Calculated properties

RbAu3Si [R3m], +0.5% equibiaxial strain in (11-20); LDA (VWN); computed energy band gap 0.00 eV
F-43m BAs(110) on R-3 MgPdF6(01-12); r2SCAN+rVV10; interface separation energy 1.80 J/m2; shortest film–substrate distance 1.37 Å; dipole potential step across the interface -2.80 eV
Sr2RuMnO6 [P4/mcc]; mBEEF; DOS within ~0.4 eV of E_F 0.231 states/eV per atom; DOS spin polarization near E_F -35.15 %; highest spin moment of any atom 2.858 Bohr magnetons
Tl2HgF4 [Cmmm]; r2SCAN; computed energy band gap 2.16 eV
La2GaSi [P21/m]; r2SCAN; volume 27.1 Å3/atom
Ti3As(100) surface [P42/n], outermost layer Ti, subsurface As and Ti; r2SCAN; surface relaxation Δz of the outer Ti atoms (relative to the slab center, outward positive) -0.14 Å
rock-salt CaO, geometry optimized with r2SCAN; G0W0 from HSE06; computed lowest direct bandgap 7.34 eV [experiment: smallest direct gap 6.88 eV (NaCl type, single crystal, 2 K, direct gap at X point)]
Y6AmO12 [R-3]; HSE06; computed lowest direct bandgap 2.00 eV
Cr2N [P-31m]; r2SCAN; elastic stiffness constant C11 341 GPa; elastic stiffness constant C12 64.0 GPa; elastic stiffness constant C13 115 GPa; elastic stiffness constant C33 337 GPa; elastic stiffness constant C44 147 GPa; elastic stiffness constant C15 -13.7 GPa
CsScTeSe [R3m]; r2SCAN+rVV10 shifted to the HSE06 gap; long-wavelength refractive index 2.58; optical dielectric constant 6.67; RI at 589 nm 3.11; birefringence in the long-wavelength limit 0.167; Δn at 589 nm 0.575; photon energy hν at the 1 per micron onset of direct absorption 2.22 eV
Ag3Ni4Si [P4/mmm], at 9 GPa; PET-OMat-S (machine-learned potential); volume 12.6 Å3/atom
Ag2Cu3Al(001) surface [P2/m], t_film = 13.1 Å; SCAN+rVV10 (remark: doubtful: it includes the strain energy of another functional's geometry); surface energy σ 1.43 J/m2
Ba2Ir4Sn3Sb [P-4m2]; r2SCAN; average Bader volume per Ba atom 24.3 Å3; average Bader volume per Ir atom 25.6 Å3; average Bader volume per Sn atom 19.9 Å3; average Bader volume per Sb atom 21.6 Å3
YAg(110) (Pm-3m)/InGa3N4(010) (Cm) [wurtzite (11-20)]; r2SCAN+rVV10 (remark: this method failed a lab check: work of separation); interface separation energy 2.45 J/m2
KAmSe4 [P4/nbm]; r2SCAN+rVV10; V_zz(K) -0.98 ×10²¹ V/m²; quadrupole asymmetry parameter for potassium 0.00; magnitude of the K quadrupole coupling constant 1.42 MHz; highest zero-field quadrupole resonance frequency of the K nuclei 0.712 MHz; V_zz(Se) 51.3 ×10²¹ V/m²; quadrupole asymmetry parameter for selenium 0.30
spinel MgCr2O4; rev-vdW-DF2; unit-cell parameter a 8.342 Å [experiment: a = 8.333 Å (picrochromite, spinel, 299 K, X-ray diffraction)]
FrLiLa2O4 [Cmcm]; r2SCAN shifted to the HSE06 gap; photon energy hν at the 1 per micron onset of direct absorption 4.88 eV; computed E_onset − E_g 0.40 eV; photon energy hν at the 10 per micron onset of direct absorption 5.38 eV; direct optical absorption coefficient α at λ = 589 nm 0.00 per μm; ideal solar cell efficiency for a 0.5 μm thick absorber with direct absorption only 0.0 %
WO3 [P31c], (10-10) surface; r2SCAN+rVV10; surface IP 8.54 eV
Ta2Ni2GeSi [Pmc21]; r2SCAN; DOS within ~0.4 eV of E_F 0.534 states/eV per atom
Zr4NiIr(110) surface [I422]; RPBE; CO adsorption energy using the revised PBE functional of Hammer, Hansen and Nørskov -2.88 eV
Bi2OSF2 [Pmc21]; r2SCAN+rVV10; volume 17.1 Å3/atom
Ba2MnS4 [I4/mmm]; r2SCAN+rVV10; V_zz(Ba) -0.03 ×10²¹ V/m²; V_zz(Mn) -0.73 ×10²¹ V/m²; quadrupole asymmetry parameter for manganese 0.00; magnitude of the Mn quadrupole coupling constant 5.82 MHz; highest zero-field quadrupole resonance frequency of the Mn nuclei 1.75 MHz
ScNaTe2 [R3m]; TASK (remark: doubtful); orientationally averaged effective hole mass (harmonic average) 0.374 mₑ
β-TiCl3; r2SCAN+U+rVV10; average Bader volume per Ti atom 9.1 Å3; average Bader volume per Cl atom 29.5 Å3